formula  space group  method  remark  result
Au3TaTe4  P-42m  DFT (PBEsol)  -  cell volume V (Z = 1) 216.6 Å³
Cr2ReO6  P4_2/mnm  r2SCAN meta-GGA  -  volume of the unit cell (18 atoms) 183.6 Å³
GdAu2Zn  Fm-3m  r2SCAN meta-GGA  -  volume of the conventional unit cell (Z = 4) 319.2 Å³
ZnRhSi2  P4/nmm  HSE06 hybrid DFT  -  unit cell volume 116.0 Å³; number of formula units Z 2
BaNi12B6  R-3m  r2SCAN meta-GGA  -  cell volume (hexagonal axes, Z = 3) 592.8 Å³
Ag6TaNbS8  P-4m2  DFT (PBEsol)  -  conventional cell volume (16 atoms) 420.5 Å³; volume per atom 26.28 Å³
Ba3Sb4Se9  P2_1/c  r2SCAN+rVV10  -  cell volume V 1957 Å³; number of formula units Z 4
KFeO6Cl  P312  r2SCAN+rVV10  -  cell volume 112.6 Å³; number of atoms in the cell 9
BaBiCuSe3  P2_1/m  r2SCAN+rVV10  -  conventional cell volume (Z = 2) 332.6 Å³; volume per atom 27.72 Å³
O  C2/m  PET-MAD-S 1.6+D3(BJ) (machine-learned potential)  -  unit cell volume 193.1 Å³; number of atoms in the cell 16; volume per atom 12.07 Å³
cubic CsMnF3  -  PET-OMat-S (machine-learned potential)  not the ground state  conventional cell volume (Z = 1) 84.99 Å³; volume per atom 17.00 Å³
CuZr5Te4  P-6m2  r2SCAN+rVV10  -  unit-cell volume 230.3 Å³; number of formula units Z 1
Cu2Al2Se2TeS  P1  PET-OMAD-S (machine-learned potential)  -  unit-cell volume 173.5 Å³; number of atoms in the cell 8
Cs2GaTaSe5  C2  r2SCAN+rVV10  -  unit cell volume (Z = 4) 1139 Å³; volume per atom 31.64 Å³
Cs2Au2UTe4  C2/m  r2SCAN+rVV10  -  volume of the unit cell 659.7 Å³; number of formula units Z 2
Sr2RuAgN  P4/mmm  DFT (PBEsol)  -  unit-cell volume (Z = 1) 107.9 Å³
TiO2  P3_221  DFT (PBEsol)  -  unit cell volume 177.9 Å³; number of formula units Z 3
Sc2MnGaC  P4/mmm  r2SCAN meta-GGA  -  unit cell volume (Z = 1) 79.35 Å³
KMnH3  P6_3/mmc  r2SCAN meta-GGA  -  conventional cell volume (Z = 2) 145.3 Å³
LiScTe2  P-3m1  r2SCAN+rVV10  -  cell volume V 102.2 Å³; number of atoms in the cell 4; volume per atom 25.54 Å³
CuIn3Se5  P1  r2SCAN meta-GGA  -  conventional cell volume 246.3 Å³; number of atoms in the cell 9
C12H10Cl2HgN2O4  P-1  HSE06+D3  -  cell volume V (31 atoms) 352.9 Å³
Cd5Pb3Sn2Se4Te6  C2  DFT (PBEsol)  -  volume of the unit cell 1114 Å³; number of formula units Z 2
TiPt2  Cmmm  SevenNet-0 (machine-learned potential)  -  cell volume V (12 atoms) 187.9 Å³
BaFeNiP2O8  R3  r2SCAN meta-GGA  -  unit cell volume (hexagonal axes) 472.8 Å³; number of atoms in the cell 39; volume per atom 12.12 Å³
rock-salt HfN  Fm-3m  DFT (PBE)  -  volume of the conventional unit cell 93.25 Å³; number of atoms in the cell 8
ScPd5As  P4/mmm  mBEEF  -  unit cell volume 110.5 Å³; number of atoms in the cell 7
Ta4NbW  P4/mmm  r2SCAN+SOC  -  unit-cell volume (6 atoms) 105.7 Å³
Cd4Zn4S7Se  P3m1  r2SCAN meta-GGA  -  volume of the unit cell 364.0 Å³; number of formula units Z 1
CaTe  Pm-3m  DFT (PBEsol)  -  unit cell volume 57.92 Å³; number of formula units Z 1
Cs2BiVO6  P2_1/m  r2SCAN meta-GGA  -  unit cell volume (20 atoms) 409.0 Å³; volume per atom 20.45 Å³
AgAu18Al17S36  P-3m1  B3LYP  -  volume of the unit cell (72 atoms) 1480 Å³; volume per atom 20.56 Å³